DFT results

With SevenNet-0 (machine-learned potential), we obtain for Nb$_{2}$AlC MAX phase (#194) a unit-cell volume of 118.4 Å³ and a number of atoms in the cell of 8.

With r2SCAN+SOC, we obtain for Al1 Nb6 Sn1 (#200) a unit cell volume (Z = 1) of 144.2 Å³.

With DFT (PBEsol), we obtain for ordered UGe$_{0.5}$Si$_{2.5}$ (#139) a unit cell volume (16 atoms) of 258.6 Å³.

Calculations on B2 Ni1 Sc1 (#62) with r2SCAN meta-GGA yield a cell volume V of 163.4 Å³, a number of atoms in the cell of 16 and a volume per atom of 10.21 Å³.

Calculations on Fe1 Hg2 O6 W1 (#2) with r2SCAN+U yield a unit-cell volume (Z = 2) of 329.2 Å³.

Calculations on Tl3CeBi3S8 (R-3m) with r2SCAN+rVV10 yield a volume of the conventional unit cell (hexagonal axes) of 1272 Å³, a number of formula units Z of 3 and a volume per atom of 28.27 Å³.

Calculations on Ga2 In2 S2 Se1 Te1 (#156) with PET-MAD-S 1.6+D3(BJ) (machine-learned potential) yield a volume of the unit cell (8 atoms) of 212.2 Å³.

Calculations on Ge1 Ir3 Mn2 (#194) with r2SCAN meta-GGA (remark: not the ground state) yield a volume of the conventional unit cell (Z = 2) of 185.9 Å³.

With r2SCAN+rVV10, we obtain for C$_{21}$H$_{14}$BrClN$_{2}$ (#2) a conventional cell volume of 822.1 Å³, a number of atoms in the cell of 78 and a volume per atom of 10.54 Å³.

With rev-vdW-DF2, we obtain for La2 Mo1 S1 Te4 (#6) a unit cell volume (Z = 1) of 230.9 Å³ and a volume per atom of 28.86 Å³.

Calculations on Au1 Ni2 Sn1 (#225) with revPBE yield a unit cell volume of 244.7 Å³ and a number of atoms in the cell of 16.

With DFT (PBEsol), we obtain for Hf1 In9 Zr2 (#69) a unit-cell volume of 1042 Å³ and a number of atoms in the cell of 48.